compound & space group & system & method & result \\
\hline
SrAg$_{5}$Ge$_{2}$ & Immm, no. 71 & - & DFT-r2SCAN & energy above hull (E$_{hull}$) 94 meV/atom; E$_{coh}$ 3.12 eV/atom; N(E$_{F}$) 0.31 per eV per atom; Sommerfeld parameter γ from the bare DOS at E$_{F}$ 5.84 mJ/(mol K²); density 7.78 g/cc \\
NiPd$_{2}$Ge$_{4}$ & R$\bar{3}$m, no. 166 & - & DFT-r2SCAN & energy above hull (E$_{hull}$) 119 meV/atom; E$_{coh}$ 4.25 eV/atom; N(E$_{F}$) 0.35 per eV per atom; Sommerfeld parameter γ from the bare DOS at E$_{F}$ 5.74 mJ/(mol K²); density 8.13 g/cc \\
Ca$_{3}$Mg$_{7}$Sn$_{4}$ & C2/m, no. 12 & - & DFT-r2SCAN & energy above hull (E$_{hull}$) 52 meV/atom; E$_{coh}$ 2.66 eV/atom; N(E$_{F}$) 0.31 per eV per atom; Sommerfeld parameter γ from the bare DOS at E$_{F}$ 10.2 mJ/(mol K²); density 3.52 g/cc; formation energy E$_{f}$ calculated with spin–orbit coupling (SOC) -0.423 eV/atom \\
La2Au2Ga & P4/mbm & - & DFT-r2SCAN & energy above hull (E$_{hull}$) 104 meV/atom; E$_{coh}$ 4.31 eV/atom; N(E$_{F}$) 0.65 per eV per atom; Sommerfeld parameter γ from the bare DOS at E$_{F}$ 7.65 mJ/(mol K²); density 9.54 g/cc; formation energy E$_{f}$ calculated with spin–orbit coupling (SOC) -0.820 eV/atom \\
Cu6CoO8Cl & Fm-3m & element: Co & r²SCAN+U, harmonic & upper limit over lower limit of the lowest-frequency gap in the r2SCAN+U phonon spectrum (set to 1 without a gap) 1; vibrational zero-point energy at the r2SCAN+U level 62.3 meV/atom; vibrational entropy at 298 K (r2SCAN+U) 328 J/(mol K); average vibrational frequency of Co atoms (r2SCAN+U) 193 cm^-1; Co mean force constant ⟨F⟩ from r2SCAN+U 139 N/m; RMS displacement of Co along one axis at 0 K (r2SCAN+U) 0.0405 angstrom \\
Y$_{2}$RhCu$_{3}$Ge$_{4}$ & P$\bar{4}$m2, no. 115 & - & DFT-r2SCAN & energy above hull (E$_{hull}$) 73 meV/atom; E$_{coh}$ 4.67 eV/atom; N(E$_{F}$) 0.43 per eV per atom; Sommerfeld parameter γ from the bare DOS at E$_{F}$ 10.1 mJ/(mol K²); density 7.46 g/cc \\
Ba$_{4}$Bi$_{2}$O & I4mm, no. 107 & - & r²SCAN+rVV10 & molar heat capacity at constant volume at 50 K 107.1 J/(mol K); molar heat capacity at constant volume at 100 K 145.6 J/(mol K); molar heat capacity at constant volume at 200 K 165.2 J/(mol K); molar heat capacity at constant volume at 298 K 170.1 J/(mol K); molar heat capacity at constant volume at 600 K 173.6 J/(mol K); molar heat capacity at constant volume at 1000 K 174.3 J/(mol K) \\
W3Mo & Fm-3m & - & PBEsol+DMFT & γ 4.900 mJ/(mol K²) \\